PET-MAD-S 1.6 (machine-learned potential) predicts that orthorhombic B$_{4}$VW (Pmma, #51) (2/2 superlattice) has a VRH shear modulus G of 167.4 GPa, a modulus of elasticity (Hill average) of 411.2 GPa, a Poisson's ratio ν$_{H}$ in the Hill approximation of 0.229, an isotropic aggregate V$_{P}$ of 7.140 km/s, a polycrystalline shear wave velocity of 4.235 km/s and a θ$_{D}$^el of 691.2 K.

r²SCAN with HSE06 band edges gives O vacancy in Y3ScO6 (R-3) (site 18f at 0.03 0.21 0.4, in the growth that favours it most) (remark: further charges may be stable) a formation energy ΔE$_{f}$ with the Fermi level at the center of the bandgap of -0.65 eV.